Simulation summary

| Formula | Space group | Method | Result |
|---|---|---|---|
| W2Al5N7 | No. 187 | PET-OMat-S (machine-learned potential) | volume of the conventional unit cell (Z = 1) 131.4 Å³; volume per atom 9.384 Å³ |
| barium manganese fluoride | No. 36 | RPBE | unit-cell volume 422.4 Å³; number of formula units Z 4 |